DFT results

Q: What does r2SCAN give for Pd14CuSn (Amm2)?
A: The net moment is 0.18 μB/atom.

Task: estimate the r2SCAN result for Sr2FeGa3 (P6_3/mmc, no. 194).
Answer: net moment 0.00 μB/atom

Task: estimate the r2SCAN+rVV10 result for Ca5In2As6 (Pbam).
Answer: net moment 0.00 μB/atom

Task: estimate the r2SCAN result for RbHf2TaN4 (P-6m2, no. 187).
Answer: net moment 0.00 μB/atom

Task: estimate the r2SCAN result for VWRhNi (Pmmm) (on the lattice of VWRhPt).
Answer: net moment 0.00 μB/atom

Q: What does r2SCAN give for YMoAlC (Pbcm, no. 57)?
A: The net moment is 0.00 μB/atom.

Task: estimate the r2SCAN result for Ca2CuF6 (P4_2/mnm, no. 136).
Answer: net moment 0.11 μB/atom

Q: What does r2SCAN+rVV10 give for Sc2Rh5ZnB2 (P4/mbm)?
A: The net moment is 0.00 μB/atom.

Task: estimate the r2SCAN+rVV10 result for K2NaInAs2 (Ibam, no. 72).
Answer: net moment 0.00 μB/atom

Task: estimate the r2SCAN result for ordered ScMg0.5Hg0.5 (Fm-3m, no. 225).
Answer: net moment 0.00 μB/atom

Q: What does HSEsol give for Nd2Zr3O9 (P-1, no. 2) (remark: 4f moments left out)?
A: The net moment is 0.00 μB/atom.

Q: What does HSE06 give for HfTa2VO8 (C222, no. 21)?
A: The net moment is 0.25 μB/atom.

Task: estimate the BLYP result for Cs2OsCl2Br4 (I4/mmm, no. 139).
Answer: net moment 0.22 μB/atom

Task: estimate the r2SCAN result for La2MgAl2 (P4/mbm).
Answer: net moment 0.18 μB/atom

Q: What does r2SCAN give for Ni9Sn (P4/mmm) (remark: the magnetic order is undecided)?
A: The net moment is 0.49 μB/atom.

Q: What does r2SCAN+rVV10 give for YAg3Se3 (R-3, no. 148)?
A: The net moment is 0.00 μB/atom.

Q: What does r2SCAN give for VNiAs (Pnma)?
A: The net moment is 0.00 μB/atom.

Q: What does GAM give for Co2Al2GaSi (Imma, no. 74)?
A: The net moment is 0.00 μB/atom.

Q: What does r2SCAN+U+rVV10 give for K3AgCu2Cl8 (C2/m, no. 12)?
A: The net moment is 0.00 μB/atom.

Task: estimate the HSE06+D3 result for Sb2SiTe4 (R-3m, no. 166).
Answer: net moment 0.00 μB/atom

Q: What does r2SCAN give for Cs3RuF7 (P4/mbm)?
A: The net moment is 0.18 μB/atom.

Task: estimate the r2SCAN result for Ni9IrPt2 (P4/mmm, no. 123).
Answer: net moment 0.77 μB/atom

Task: estimate the r2SCAN+U result for Ni2P3O10 (P2_1/m, no. 11).
Answer: net moment 0.00 μB/atom

Task: estimate the HSE06 result for Ba2LuFeO6 (Fm-3m, no. 225) (remark: not the ground state).
Answer: net moment 0.30 μB/atom